Calculated properties

## Zr$_{5}$Al$_{3}$ (space group I4/mcm)
MACE-MPA-0 (machine-learned potential) results
volume: 20.6 Å³/atom

## Ba$_{7}$Ge$_{6}$ (space group Pnma)
r²SCAN results
volume: 35.2 Å³/atom

## Ca$_{4}$P$_{2}$ClI (space group R-3m)
PET-OMat-S (machine-learned potential) results
volume: 27.9 Å³/atom

## NaCl-type BaO
PET-OMat-S (machine-learned potential) results
volume: 22.1 Å³/atom

## Hf$_{2}$FeNi (space group P4/mmm)
r²SCAN results
volume: 15.8 Å³/atom